We ran r2SCAN on GeS$_{2}$Sr (space group No. 6) (remark: signs depend on the cell's orientation) and found that its piezoelectric constant e$_{11}$ is 0.30 C m⁻², its piezoelectric constant e$_{12}$ is -0.36 C m⁻², its piezoelectric constant e$_{13}$ is 0.02 C m⁻², its piezoelectric constant e$_{15}$ is -0.19 C m⁻², its piezoelectric constant e$_{24}$ is -0.31 C m⁻² and its piezoelectric constant e$_{26}$ is -0.26 C m⁻².
When HgZn3Se4 (space group Pmn21) is calculated with r2SCAN+rVV10 and r2SCAN (remark: signs depend on the cell's orientation), the piezoelectric constant e$_{15}$ is -0.12 C m⁻², the piezoelectric constant e$_{24}$ is -0.12 C m⁻², the piezoelectric constant e$_{31}$ is -0.16 C m⁻², the piezoelectric constant e$_{32}$ is -0.16 C m⁻² and the piezoelectric constant e$_{33}$ is 0.16 C m⁻².
We ran r2SCAN on AlPt$_{2}$SbZr$_{2}$ (space group No. 122) (remark: signs depend on the cell's orientation) and found that its piezoelectric constant e$_{14}$ is -0.22 C m⁻² and its piezoelectric constant e$_{36}$ is -0.18 C m⁻².
We ran r2SCAN+rVV10 and r2SCAN on Bi(HSeO3)(SeO3) (space group Cc) (remark: signs depend on the cell's orientation) and found that its piezoelectric constant e$_{11}$ is 0.02 C m⁻², its piezoelectric constant e$_{12}$ is -0.09 C m⁻², its piezoelectric constant e$_{13}$ is 0.28 C m⁻², its piezoelectric constant e$_{15}$ is 0.19 C m⁻², its piezoelectric constant e$_{24}$ is -0.03 C m⁻² and its piezoelectric constant e$_{26}$ is -0.11 C m⁻².